Computed values

Crystal & Space group & Method & Remark & Total spin moment [μB per formula unit] \\
\hline
tetragonal AlNi$_{2}$Pt & I-4m2 & vdW-DF-C09 & - & 0.19 \\
Nb2MnFeIr2Al2 & P-4m2 & r2SCAN & another spin order may be lower & 5.19 \\
tetragonal Ir$_{2}$KSi$_{2}$ & I4/mmm & r2SCAN & - & 0.00 \\
Mg3Ag12Cd3Al2 & R-3m & r2SCAN & - & 0.00 \\
Ag3AuO2 & R-3m & r2SCAN+rVV10 & - & 0.00 \\
tetragonal Ga$_{2}$Mg$_{3}$N$_{8}$Si$_{3}$ & P-4 & r2SCAN+rVV10 & - & 0.00 \\
orthorhombic NiPaS$_{5}$Sn$_{2}$ & Cmc2$_{1}$ & r2SCAN+rVV10 & - & 0.00 \\
orthorhombic GaLuPd & Pnma & r2SCAN & - & 0.00 \\
CdW2O2S5 & C2 & r2SCAN+D4 & - & 0.00 \\
Zr4C2O3 & R-3m & r2SCAN & - & 0.00 \\
monoclinic B$_{4}$Be$_{2}$GeO$_{28}$Si$_{5}$Sr$_{8}$ & P2 & r2SCAN & - & 0.00 \\
orthorhombic Ag$_{47}$InS$_{24}$ & Amm2 & r2SCANh & - & 0.00 \\
orthorhombic GdLuO$_{3}$ & Pba2 & r2SCAN & the magnetic order is undecided & 0.00 \\
monoclinic CaCsF$_{6}$Zn & C2/m & r2SCAN & - & 1.00 \\
tetragonal Co$_{2}$IrV$_{5}$ & P-4m2 & r2SCAN & - & 0.00 \\
monoclinic Au$_{2}$O$_{3}$Zn$_{2}$ & C2/m & r2SCAN & - & 0.00 \\
orthorhombic Ge$_{2}$LaRe$_{4}$ & Cmmm & r2SCAN & - & 0.00 \\
tetragonal B$_{2}$C$_{2}$Tb & P4/mbm & r2SCAN & 4f moments left out & 0.00 \\
monoclinic chromium antimony trisulfide (CrSbS$_{3}$) & P2$_{1}$/m & r2SCAN+rVV10 & - & 3.0 \\
NbWV2O8 & Cmm2 & LAK & another spin order may be lower & 3.02 \\
tetragonal Fe$_{2}$P$_{2}$U & I4/mmm & r2SCAN & - & 1.12 \\
hexagonal BNiTa & P-62m & PBE & - & 0.00 \\
Na4Co7(PO4)6 & Cm & r2SCAN+U & - & 0.00 \\
cubic Fe$_{12}$NiPd$_{3}$ & Pm-3m & LDA & another spin order may be lower & 34.87 \\
tetragonal Mn$_{2}$Ni$_{3}$Pt$_{3}$ & P4mm & r2SCAN & another spin order may be lower & 10.61 \\
tetragonal B$_{3}$Mn$_{5}$ & I4/mcm & r2SCAN & - & 8.61 \\
cubic F$_{6}$NaV & Fm-3m & PBE & - & 0.00 \\
tetragonal Cs$_{2}$Cu$_{2}$F$_{7}$K & I4/mmm & r2SCAN+U & - & 0.00 \\
cubic Cu$_{3}$O$_{6}$W & Pa-3 & r2SCAN & - & 0.00 \\
rhombohedral Co$_{3}$Fe$_{4}$ & R-3m & HSE06 & - & 17.51 \\
orthorhombic CoK$_{2}$O$_{4}$Si & Pca2$_{1}$ & r2SCAN+U & - & 0.00 \\
BaMnPBi & I4/mmm & PBEsol & - & 0.00 \\